revTPSS run on PtIr2Ti3 (space group P4/mmm) finished: E_f = -0.9 eV per atom
r2SCAN meta-GGA run on Zn3Pd2La2 (space group C2/m) finished: E_f = -0.6 eV per atom
HSE06+D3(BJ) run on WSSe (space group Pmma) (remark: doubtful: it includes the strain energy of another functional's geometry) finished: E_f = -0.8 eV per atom
r2SCAN meta-GGA run on Sn8CaSr2 (space group C2/m) finished: E_f = -0.4 eV per atom